* VPt₂Al₃ (space group R3̄m, rhombohedral): r2SCAN (remark: the magnetic order is undecided) M_tot 0.92 μB per formula unit